Calculated properties

rhombohedral W<sub>2</sub>TaN<sub>3</sub> (R32); rSCAN; electronic density of states near the Fermi level (within about 0.2 eV) 0.442 states/eV per atom